Computed values

SnZrSe$_4$ in P2/m was studied in PBE+D3(BJ), where its unit-cell volume equals 151.0 Å³, its number of atoms in the cell equals 6 and its volume per atom equals 25.17 Å³. Within DFT (PBE), 2H-InCuO$_2$ is found to have a cell volume V (Z = 2) of 113.8 Å³. Within DFT (r2SCAN), Rh$_6$NbMg$_5$ in Cmmm is found to have a unit cell volume of 357.6 Å³ and a number of atoms in the cell of 24. Fe2P-type Pt$_2$Ge was studied in DFT (PBEsol), where its unit-cell volume (9 atoms) equals 136.3 Å³. Within DFT (r2SCAN), ThRhAl in P-62m is found to have a unit cell volume (9 atoms) of 184.7 Å³. CdZnMg$_4$Se$_6$ in C2 was studied in DFT (r2SCAN), where its unit cell volume equals 495.7 Å³, its number of formula units Z equals 2 and its volume per atom equals 20.65 Å³. Within DFT (PBE), VNaN$_2$ in P4$_1$2$_1$2 is found to have a conventional cell volume (16 atoms) of 225.6 Å³ and a volume per atom of 14.10 Å³. Within LC-ωPBE, HgBe$_3$S$_4$ in P-43m is found to have a unit cell volume of 132.6 Å³ and a number of atoms in the cell of 8. TaSc$_3$C$_4$ in Pm-3m was studied in DFT (r2SCAN), where its volume of the unit cell (8 atoms) equals 96.08 Å³ and its volume per atom equals 12.01 Å³. CsBrF$_6$ in R-3m was studied in optB88-vdW, where its conventional cell volume (hexagonal axes, 24 atoms) equals 425.3 Å³. Within vdW-DF-cx, ZnCu$_2$SiS$_2$Te$_2$ in C2 is found to have a cell volume (Z = 2) of 356.4 Å³. BaPbNb2O6 in P4/mmm was studied in DFT (PBEsol), where its unit cell volume (Z = 1) equals 133.7 Å³. Te in P3$_2$21 was studied in rev-vdW-DF2, where its unit cell volume equals 319.9 Å³ and its number of atoms in the cell equals 9. Pd$_3$NiFeZr in R3m was studied in EAM (force field), where its cell volume (hexagonal axes) equals 270.4 Å³ and its number of formula units Z equals 3. Within PET-OMat-S (machine-learned potential), Na3LiCl4 in Pm-3m is found to have a volume of the unit cell (8 atoms) of 174.6 Å³. Within MACE-MPA-0 (machine-learned potential), GeSiO$_4$ in Ima2 is found to have a unit cell volume of 503.3 Å³ and a number of formula units Z of 4. NbTa$_3$C$_2$N$_2$ in I4/mmm was studied in PET-OMAD-S (machine-learned potential), where its unit-cell volume equals 171.3 Å³ and its number of formula units Z equals 2. Zr3GeO8 in P-43m was studied in hybrid DFT (HSE06), where its unit-cell volume (Z = 1) equals 128.7 Å³. SnCs$_2$Cl$_2$At$_2$ in I4/mmm was studied in hybrid DFT (HSE06), where its unit cell volume equals 631.2 Å³, its number of formula units Z equals 2 and its volume per atom equals 45.09 Å³. MgHN in Ama2 was studied in AM05, where its conventional cell volume equals 114.6 Å³, its number of formula units Z equals 4 and its volume per atom equals 9.553 Å³. Within DFT (r2SCAN), Sn$_3$Be$_8$VSi$_4$P$_{16}$ in I-4 is found to have a volume of the unit cell of 1153 Å³, a number of formula units Z of 2 and a volume per atom of 18.02 Å³. Zn$_5$Au$_3$La in P2$_1$/m was studied in DFT (r2SCAN), where its volume of the conventional unit cell equals 329.9 Å³, its number of atoms in the cell equals 18 and its volume per atom equals 18.33 Å³. CsRbNiCl5 in Imm2 was studied in PET-OMat-S (machine-learned potential), where its unit-cell volume equals 526.4 Å³ and its number of atoms in the cell equals 16. Within DFT (PBEsol), InMgSe$_2$I in P2/m is found to have a cell volume (5 atoms) of 141.7 Å³.